DFT results

ZrAuGa2 (space group P4/mmm), at 1.5 GPa
functional: DFT (PBEsol)
calculated energy gap: 0.00 eV

Zr3Mo2 (space group R-3m)
functional: hybrid DFT (HSE06)
calculated energy gap: 0.00 eV

Mg4CoPt3Sb4 (space group P-43m)
functional: DFT (LDA)
calculated energy gap: 0.00 eV

Na2PuTiSe4 (space group P2/m)
functional: hybrid DFT (HSE06)
calculated energy gap: 0.96 eV

(11-20) V6Mo surface (space group R-3), d_slab = 16.7 Å
functional: hybrid DFT (HSE06)
calculated energy gap: 0.00 eV

YbMgB24C4 (space group Imm2)
functional: DFT (r2SCAN)
calculated energy gap: 0.10 eV

Li4GeO4 (space group Cmcm)
functional: hybrid DFT (HSE06)
calculated energy gap: 6.19 eV

Cd2Hg2STe3 (space group P3m1), -1% biaxial strain in the (0001) plane
functional: DFT (PBEsol)
calculated energy gap: 0.00 eV